- Ru2Si (C2/m): r²SCAN colour CIELAB (L*) 82, colour CIELAB (a*) 0.00, colour CIELAB (b*) -2, colour CIELAB (C*) 2
- KThPt2Sb2 (P-3m1): r2SCAN+rVV10 colour CIELAB (L*) 71, colour CIELAB (a*) 8, colour CIELAB (b*) 22, colour CIELAB (C*) 24
- Ca2Pt3ScSi4 (P-4m2): r²SCAN colour CIELAB (L*) 77, colour CIELAB (a*) 3, colour CIELAB (b*) 0.00, colour CIELAB (C*) 3
- Au7Cu5Sr (Imm2): r²SCAN colour CIELAB (L*) 83, colour CIELAB (a*) 3, colour CIELAB (b*) 8, colour CIELAB (C*) 9